Simulation summary

tetragonal SrCs₂GeO₄ (I4̄, No. 82) by DFT (r2SCAN) => formation energy -2.16 eV per atom
trigonal Ti₂Ta₂CN (P3m1, No. 156) by WC => formation energy -0.96 eV per atom
hexagonal zinc(II) oxide (P6₃mc, No. 186) by DFT (r2SCAN) => formation energy -1.63 eV per atom [expt.: ZnO (zincite, P63mc): formation enthalpy = -348.28 kJ/mol, or -1.8048 eV/atom (298 K)]
hexagonal InB₃O₆ (P6₃mc, No. 186) by DFT (r2SCAN) => formation energy -2.25 eV per atom
cubic InPtY₄ (F4̄3m, No. 216) by DFT (r2SCAN) => formation energy -0.76 eV per atom
W2O2Cl3F3 (Pm) by DFT-LDA (remark: doubtful: it includes the strain energy of another functional's geometry) => formation energy -2.06 eV per atom
C7H7MgNO6 (C2/c) by r²SCAN+rVV10 => formation energy -0.84 eV per atom
La2InSi2 (Pbam) by r²SCAN+rVV10 => formation energy -0.78 eV per atom
FeSn3 (I41/acd) by DFT (r2SCAN) => formation energy 0.16 eV per atom
rhombohedral Cu₂Ni₃ (R3̄m, No. 166) by DFT (r2SCAN) => formation energy 0.04 eV per atom
Ta3Zn3C (Fd-3m) by DFT (r2SCAN) => formation energy -0.39 eV per atom
orthorhombic Al₃NP₂ (C222, No. 21) by DFT (PBEsol) => formation energy -0.68 eV per atom
tetragonal Mo₅NbTi₂ (I4/mmm, No. 139) by PET-OMAD-S (machine-learned potential) => formation energy -0.10 eV per atom
Sn5B2O13 (P2) by DFT (r2SCAN) => formation energy -1.98 eV per atom
calcite-type cadmium(II) carbonate by r²SCAN+D4 => formation energy -1.54 eV per atom [expt.: formation enthalpy = -754 kJ/mol, or -1.56 eV/atom (trigonal)]
trigonal Co₂ZrLaGe₂ (P3̄m1, No. 164) by RPA@r²SCAN => formation energy -0.62 eV per atom
orthorhombic InTeS (Cmcm, No. 63) by DFT (PBEsol) => formation energy -0.34 eV per atom
tetragonal Li₂NaSeCl (I4mm, No. 107) by DFT (r2SCAN) => formation energy -1.57 eV per atom
tetragonal CuAgBa₂S₂F₂ (P4̄m2, No. 115) by DFT (r2SCAN) => formation energy -2.25 eV per atom
monoclinic Fr₂Te₂Se₃ (C2/m, No. 12) by r²SCAN+rVV10 => formation energy -0.67 eV per atom
trigonal Mo₂PuCsO₈ (P3̄m1, No. 164) by DFT (r2SCAN) => formation energy -2.52 eV per atom
Cs2HfMo3O12 (C2/c) by DFT (r2SCAN) => formation energy -2.49 eV per atom
rhombohedral Zn₃Hg₂Se₂Te₃ (R3m, No. 160) by DFT (r2SCAN) => formation energy -0.46 eV per atom
trigonal Hf₄CN₃ (P3̄m1, No. 164) by DFT (r2SCAN) => formation energy -1.59 eV per atom